Calculated properties

Crystal & Space group & Functional & Result \\
\hline
Mn5Co2 & R-3m & r2SCAN & shear modulus G 55 GPa \\
WRu3 & Pmm2 & r2SCAN & shear modulus G 175 GPa; E-modulus 447 GPa; Poisson's ratio (μ) 0.27; theoretical density 14.4 g/cm^3; bulk modulus B 331 GPa; universal elastic anisotropy index 0.05 \\
ErMn4Al8 & I4/mmm & r2SCAN & shear modulus G 84.4 GPa; E-modulus 196 GPa; Poisson's ratio (μ) 0.16; theoretical density 5.02 g/cm^3; bulk modulus B 97.2 GPa; universal elastic anisotropy index 0.10 \\
Yb2Cu2In & P4/mbm & r2SCAN & shear modulus G 25.5 GPa; E-modulus 67.2 GPa; Poisson's ratio (μ) 0.32; theoretical density 9.32 g/cm^3; bulk modulus B 60.7 GPa; universal elastic anisotropy index 1.8 \\
GaPSe4 & C2/c & r2SCAN+rVV10 & shear modulus G 7.6 GPa; E-modulus 19.5 GPa; Poisson's ratio (μ) 0.29; theoretical density 4.14 g/cm^3; bulk modulus B 12.3 GPa; universal elastic anisotropy index 7.5 \\
V2Pd4Pt3 & C2/m & r2SCAN & shear modulus G 85.7 GPa; E-modulus 226 GPa; Poisson's ratio (μ) 0.32; theoretical density 14 g/cm^3; bulk modulus B 208 GPa; universal elastic anisotropy index 0.76 \\
LaNiAsO6 & P6322 & r2SCAN & shear modulus G 62.7 GPa; E-modulus 167 GPa \\
TiV2Ir & P42/mmc & r2SCAN & shear modulus G 103 GPa; E-modulus 267 GPa; Poisson's ratio (μ) 0.30; theoretical density 10.1 g/cm^3; bulk modulus B 220 GPa; universal elastic anisotropy index 0.16 \\
Ir2Cu3Zn4 & C2/m & r2SCAN & shear modulus G 43.8 GPa; E-modulus 121 GPa; Poisson's ratio (μ) 0.38; theoretical density 11.9 g/cm^3; bulk modulus B 174 GPa; universal elastic anisotropy index 7.0 \\
Sr3Pd7Zn2 & R-3m & r2SCAN & shear modulus G 38.0 GPa; E-modulus 101 GPa; Poisson's ratio (μ) 0.32; theoretical density 8.17 g/cm^3; bulk modulus B 94.7 GPa; universal elastic anisotropy index 0.32 \\
FeCr(PO4)2 & R3 & r2SCAN+U & shear modulus G 67.3 GPa; E-modulus 177 GPa; Poisson's ratio (μ) 0.32; theoretical density 3.53 g/cm^3; bulk modulus B 159 GPa; universal elastic anisotropy index 0.08 \\
TlBi3Te2 & P-3m1 & r2SCAN+rVV10 & shear modulus G 25.1 GPa; E-modulus 62.1 GPa \\